Simulation summary

* Ba₂IrZn₂ [C2/m]: r²SCAN unit cell volume (Z = 4) 592.4 Å³